Calculated properties

r2SCAN+rVV10 predicts that non-crystalline Al-Hf-O (cation ratio Al:Hf = 59:41) (remark: a learned potential made the glass) has a density of 6.307 g cm⁻³, an E-modulus of 166.206 GPa, an average cation CN of 5.422, a bond length (mean) of 1.959 Å and a formation energy of -3.444 eV per atom.

r2SCAN+rVV10 gives orthorhombic MgBe3Se4 in Amm2 a density of 3.96 g cm⁻³, a formation energy with respect to competing phases of 90 meV per atom and a cohesive energy of the solid of 4.02 eV per atom.

r2SCAN gives cubic Li2MgIn in Fm-3m a density of 3.42 g cm⁻³, a formation energy with respect to competing phases of 23 meV per atom, a cohesive energy of the solid of 2.09 eV per atom and a Fermi-level density of states of 0.29 per eV per atom.

r2SCAN predicts that rhombohedral BeHg4S3Te2 in R3m has a density of 7.127 g cm⁻³, a mean NN distance of 2.519 Å, a cell length a of 4.228 Å, a unit cell dimension c of 52.51 Å and a mean distance d_avg of the 4 nearest atoms from the Be site of 2.516 Å.

r2SCAN gives cubic Ba3Bi4O12 in Im-3m a density of 7.63 g cm⁻³, a formation energy with respect to competing phases of 21 meV per atom, a cohesive energy of the solid of 4.34 eV per atom and a Fermi-level density of states of 0.08 per eV per atom.

r2SCAN+rVV10 predicts that In2AlAsP2 in P1 has a density of 4.46 g cm⁻³, a formation energy with respect to competing phases of 19 meV per atom and a cohesive energy of the solid of 3.66 eV per atom.

r2SCAN+rVV10 gives cubic Ge3SiTe4 in Pm-3m a density of 6.12 g cm⁻³, a formation energy with respect to competing phases of 126 meV per atom, a cohesive energy of the solid of 3.32 eV per atom and a Fermi-level density of states of 0.03 per eV per atom.

r2SCAN gives Y6GaSi2 in Immm a density of 4.72 g cm⁻³, a formation energy with respect to competing phases of 31 meV per atom, a cohesive energy of the solid of 4.71 eV per atom and a Fermi-level density of states of 0.64 per eV per atom.

r2SCAN predicts that Al3C2 in R-3m has a density of 2.91 g cm⁻³, a formation energy with respect to competing phases of 24 meV per atom, a cohesive energy of the solid of 5.38 eV per atom and a Fermi-level density of states of 0.03 per eV per atom.

r2SCAN gives orthorhombic Y2FeCo3Si4 in C222 a density of 5.99 g cm⁻³, a formation energy with respect to competing phases of 6 meV per atom, a cohesive energy of the solid of 5.28 eV per atom and a Fermi-level density of states of 0.36 per eV per atom.

r2SCAN+rVV10 gives non-crystalline Sn-In-Ge-Al-O (cation ratio Sn:In:Ge:Al = 46:24:22:8) (remark: a learned potential made the glass) a density of 5.93 g cm⁻³.

r2SCAN+rVV10 predicts that tetragonal Bi2O2Se in I4/mmm has a density of 9.55 g cm⁻³, a formation energy with respect to competing phases of -69 meV per atom and a cohesive energy of the solid of 3.78 eV per atom.

r2SCAN gives D019 NbCo3 a density of 9.28 g cm⁻³.

r2SCAN predicts that rhombohedral Zr3TaCr8 in R3m has a density of 8.18 g cm⁻³.

r2SCAN+rVV10 predicts that Pd3Sc2S6 in I-43m has a density of 3.92 g cm⁻³, a formation energy with respect to competing phases of 84 meV per atom and a cohesive energy of the solid of 4.82 eV per atom.

r2SCAN predicts that monoclinic Ta3Te in C2/m has a density of 12.41 g cm⁻³, a formation energy with respect to competing phases of 65 meV per atom, a cohesive energy of the solid of 6.68 eV per atom and a Fermi-level density of states of 0.86 per eV per atom.

r2SCAN+D3(BJ) predicts that monoclinic Ti2MoS4Se2 in Cm has a density of 4.582 g cm⁻³, a mean NN distance of 2.425 Å, a cell length a of 17.53 Å, a unit cell dimension b of 3.351 Å, a unit cell dimension c of 5.895 Å and a conventional unit cell angle β of 90.14 °.

r2SCAN+rVV10 gives non-crystalline Al-Si-Zr-O (cation ratio Al:Si:Zr = 57:37:6) (remark: a learned potential made the glass) a density of 2.973 g cm⁻³, an E-modulus of 113.189 GPa, an average cation CN of 4.415, a bond length (mean) of 1.772 Å and a formation energy of -3.117 eV per atom.

r2SCAN predicts that Ba4PdO6 in R-3c has a density of 6.51 g cm⁻³, a formation energy with respect to competing phases of -12 meV per atom and a cohesive energy of the solid of 4.98 eV per atom.

r2SCAN gives amorphous Fe63Cr27B10 (remark: a learned potential made the glass) a density of 7.17 g cm⁻³.

r2SCAN predicts that MoCu6 in P3 has a density of 9.33 g cm⁻³, a formation energy with respect to competing phases of 47 meV per atom, a cohesive energy of the solid of 4.10 eV per atom and a Fermi-level density of states of 0.35 per eV per atom.

r2SCAN+rVV10 predicts that Ba2ZnSe3 in Pnma has a density of 5.42 g cm⁻³, a formation energy with respect to competing phases of -17 meV per atom and a cohesive energy of the solid of 4.26 eV per atom.

r2SCAN gives 2H-CuAlO2 a density of 5.14 g cm⁻³, a formation energy with respect to competing phases of -27 meV per atom and a cohesive energy of the solid of 5.58 eV per atom. When CuAlO2 (rhombohedral, R-3m) is measured, the density is 5.104 g/cm³ (X-ray).

r2SCAN predicts that trigonal Sc36In18CN18 in P3m1 (without spin polarization) has a density of 5.28 g cm⁻³, a cohesive energy of the solid of 5.08 eV per atom and a Fermi-level density of states of 0.739 per eV per atom.

r2SCAN predicts that Mg2HfZr3In6 in I4mm has a density of 7.482 g cm⁻³, a mean NN distance of 3.130 Å, a cell length a of 4.455 Å, a unit cell dimension c of 26.61 Å, an average nearest-neighbor distance around Hf (CN = 12) of 3.135 Å and an average nearest-neighbor distance around Zr (CN = 12) of 3.140 Å.

r2SCAN predicts that orthorhombic SrCuV2O7 in Pnma has a density of 4.16 g cm⁻³.

r2SCAN predicts that monoclinic Sm2O3 has a density of 7.74 g cm⁻³ and a formation energy with respect to competing phases of 14 meV per atom. When it is measured, the density is 7.43 g/cm³ (monoclinic).

r2SCAN gives tetragonal NiGa5 in I4/mcm a density of 7.15 g cm⁻³, a formation energy with respect to competing phases of 35 meV per atom, a cohesive energy of the solid of 3.29 eV per atom and a Fermi-level density of states of 0.21 per eV per atom.

r2SCAN+U predicts that monoclinic Sr3Co2O6 in C2/m has a density of 5.29 g cm⁻³.

r2SCAN gives cubic AuZnAl in F-43m a density of 8.85 g cm⁻³, a formation energy with respect to competing phases of 36 meV per atom, a cohesive energy of the solid of 3.14 eV per atom and a Fermi-level density of states of 0.33 per eV per atom.

r2SCAN gives a configurationally random alloy of Ce0.25La0.75Fe2P2 in I4/mmm a density of 6.19 g cm⁻³.

r2SCAN gives Rh2InTe in P21/c a density of 9.85 g cm⁻³, a formation energy with respect to competing phases of 43 meV per atom, a cohesive energy of the solid of 4.30 eV per atom and a Fermi-level density of states of 0.30 per eV per atom.